When tetragonal AgGaAl6 intermetallic (space group P4/mmm, #123) is calculated with r2SCAN, the ε_2 at 3 eV excluding the intraband (Drude) term is 5.4 and the ε_2 at 5 eV excluding the intraband (Drude) term is 1.8.